{"formula": "SiCN glass (atomic ratio Si:C:N = 31:51:18, 2.903 g/cm3)", "xc": "r2SCAN+rVV10", "remark": "a learned potential made the glass", "vibrational entropy at 300 K [k_B per atom]": 1.018, "zero-point energy [meV/atom]": 124}
{"formula": "Rb₂Cd₃SiAs₄", "sg": "Cm", "xc": "r2SCAN+rVV10", "energy above hull [meV/atom]": 69, "cohesive energy [eV/atom]": 2.63, "states at Fermi level [per eV per atom]": 0.10, "unenhanced Sommerfeld coefficient [mJ/(mol K²)]": 2.4, "density [g/cm³]": 5.05}
{"formula": "Mn₃Rh", "sg": "P-4m2", "case": "+3.6% [001]/[110] shear strain", "xc": "PBEsol+DMFT", "electronic heat capacity coefficient γ [mJ/(mol K²)]": 55.04}
{"formula": "ScAg₅", "sg": "P-62m", "xc": "r2SCAN meta-GGA", "energy above hull [meV/atom]": 56, "cohesive energy [eV/atom]": 3.16, "states at Fermi level [per eV per atom]": 0.56, "unenhanced Sommerfeld coefficient [mJ/(mol K²)]": 7.98, "density [g/cm³]": 9.06}
{"formula": "Au₈Ga", "sg": "Immm", "xc": "r2SCAN meta-GGA", "energy above hull [meV/atom]": 35, "cohesive energy [eV/atom]": 3.37, "states at Fermi level [per eV per atom]": 0.29, "unenhanced Sommerfeld coefficient [mJ/(mol K²)]": 6.30, "density [g/cm³]": 17.5, "formation energy with spin-orbit coupling [eV/atom]": -0.018}
{"formula": "Zr3Rh2AuAl3", "sg": "P-62m", "xc": "r2SCAN meta-GGA", "energy above hull [meV/atom]": 43, "cohesive energy [eV/atom]": 5.51, "states at Fermi level [per eV per atom]": 0.23, "unenhanced Sommerfeld coefficient [mJ/(mol K²)]": 4.95, "density [g/cm³]": 7.92, "formation energy with spin-orbit coupling [eV/atom]": -0.842}
{"formula": "Ni2BiSbAs2", "sg": "P21", "xc": "PBEsol+DMFT", "electronic heat capacity coefficient γ [mJ/(mol K²)]": 5.160}
{"formula": "Sc3Zr3TaN8", "sg": "R-3m", "xc": "r2SCAN meta-GGA", "energy above hull [meV/atom]": 34, "cohesive energy [eV/atom]": 6.92, "states at Fermi level [per eV per atom]": 0.15, "unenhanced Sommerfeld coefficient [mJ/(mol K²)]": 5.4, "density [g/cm³]": 6.35, "formation energy with spin-orbit coupling [eV/atom]": -1.896}